Simulation summary

r2SCAN+rVV10 predicts that Nb2V2O7F5 [Cm] has a cell volume of 555.5 Å³ and a number of formula units Z of 2.
r2SCAN gives Ti5Rh9 [P-1] a cell volume (Z = 1) of 201.0 Å³.
BLYP predicts that WRu3 [Pm-3m] has a cell volume (Z = 1) of 59.85 Å³.
SevenNet-l3i5 (machine-learned potential) gives CaPbZr2O6 [Imm2] a cell volume of 281.6 Å³ and a number of atoms in the cell of 20.